Computed values

With HSE06, we obtain for Rb2ZnSiS4 (C2) a volume of the unit cell (Z = 2) of 462.2 Å³.
With SevenNet-0 (machine-learned potential), we obtain for Ce2CoZrO6 (Fm-3m, #225) a conventional cell volume of 519.2 Å³ and a number of formula units Z of 4.
With rev-vdW-DF2, we obtain for La4PoTe3 (Pm-3m, #221) a unit cell volume (Z = 1) of 278.0 Å³ and a volume per atom of 34.76 Å³.
Calculations on tripotassium vanadate (K3VO4) (Imm2, #44) with HSE06 yield a conventional cell volume (16 atoms) of 319.1 Å³.
Calculations on Cu2CdGeS3Se (Cm) with HSE06 yield a volume of the conventional unit cell of 334.1 Å³, a number of atoms in the cell of 16 and a volume per atom of 20.88 Å³.
With optB88-vdW, we obtain for HfGe (Fm-3m) a unit-cell volume (8 atoms) of 162.4 Å³.
Calculations on SrCaI4 (Imma) with r²SCAN+rVV10 yield a unit cell volume of 1061 Å³, a number of formula units Z of 4 and a volume per atom of 44.21 Å³.
Calculations on HfZrTiN3 (P3m1, #156) with PBE yield a unit cell volume of 67.05 Å³ and a number of atoms in the cell of 6.
With r2SCAN, we obtain for TlHgF3 (Pnma, #62) a unit cell volume (Z = 4) of 340.6 Å³ and a volume per atom of 17.03 Å³.
With PBEsol, we obtain for Zr2AlN (P6_3/mmc, #194) a cell volume of 128.7 Å³ and a number of formula units Z of 2.
With PET-MAD-S 1.6+D3(BJ) (machine-learned potential), we obtain for Ga3AlP2As2 (Fmm2, #42) a conventional cell volume of 679.1 Å³ and a number of formula units Z of 4.
With PET-OMAD-S (machine-learned potential), we obtain for PtCu3Al8 (C222) a unit-cell volume of 356.8 Å³ and a number of formula units Z of 2.
With HSE06, we obtain for germanium oxide (GeO2) (I-43m, #217) a volume of the unit cell of 740.5 Å³ and a number of formula units Z of 12.
With r²SCAN0, we obtain for MgZn2SSe2 (P3m1, #156) a volume of the conventional unit cell of 109.5 Å³ and a number of formula units Z of 1.
With PBEsol, we obtain for DyPd2Pb (Fm-3m) a cell volume V (16 atoms) of 311.9 Å³.
Calculations on Cs2Zn3Te4 (Ibam, #72) with r2SCAN yield a cell volume V of 1265 Å³ and a number of formula units Z of 4.